Computed values

1. CuFe2Se4 in C2/m, no. 12: LDA (remark: doubtful: it includes the strain energy of another functional's geometry) enthalpy of formation -0.16 eV per atom